When Br12 Fr5 Sb2 in C2/m is calculated with r²SCAN+rVV10, the volume of the unit cell (38 atoms) is 1878 Å³.
When Al4 In1 N2 P3 in R3m is calculated with PET-OMAD-S (machine-learned potential), the unit-cell volume (hexagonal axes, 30 atoms) is 508.4 Å³.
We ran PBEsol on Au1 Cs5 O2 Te1 in P4/mmm and found that its unit cell volume is 339.0 Å³ and its number of atoms in the cell is 9.
When S3 Te1 Zr2 in P3m1 is calculated with BEEF-vdW, the volume of the conventional unit cell (6 atoms) is 162.2 Å³.
When Mo1 N5 Zr4 in R-3m is calculated with MACE-MPA-0 (machine-learned potential), the volume of the unit cell (hexagonal axes) is 357.6 Å³ and the number of formula units Z is 3.
We ran r2SCAN on Be1 Mg1 P4 Sn2 in I-4 and found that its cell volume V (Z = 2) is 357.3 Å³.
When Ga4P2AsSb in P3m1 is calculated with PET-OMat-S (machine-learned potential), the cell volume V is 190.2 Å³ and the number of formula units Z is 1.
We ran PBEsol on Al3 Nb2 Pd1 in P6<sub>3</sub>/mmc and found that its conventional cell volume is 184.8 Å³ and its number of formula units Z is 2.
When O5 Sn1 W1 in Pmc2<sub>1</sub> is calculated with MACE-MPA-0 (machine-learned potential) (remark: doubtful), the volume of the unit cell is 195.1 Å³ and the number of formula units Z is 2.
When CsCuGe2 in P42/mmc is calculated with PBEsol (remark: doubtful: it relaxed to a cell whose proportions differ from the given one's by over 8%), the cell volume V is 376.4 Å³, the number of formula units Z is 2 and the volume per atom is 47.05 Å³.
We ran r²SCAN+D3(BJ) on Al2 N1 P1 in Pmma (remark: doubtful: the cells may differ in a second way, such as a distortion that only some of them made, so their differences needn't come from the stated change) and found that its unit cell volume is 112.7 Å³ and its number of atoms in the cell is 8.
We ran r²SCAN+rVV10 on B2 Be9 C2 in P4/mmm and found that its unit cell volume (13 atoms) is 91.91 Å³.
We ran LDA on Ca1 Rh1 Zn5 in P4/mmm and found that its cell volume V (7 atoms) is 119.2 Å³.
When Nd2 S2 Te1 in P-3m1 is calculated with r2SCAN, the cell volume V is 145.7 Å³, the number of atoms in the cell is 5 and the volume per atom is 29.14 Å³.
We ran r²SCAN0 on B2 K3 O6 Sc1 in P-3m1 and found that its unit cell volume is 164.9 Å³ and its number of formula units Z is 1.
When IrCo in P63/mmc is calculated with PBE (remark: not the ground state), the cell volume V (Z = 2) is 51.70 Å³.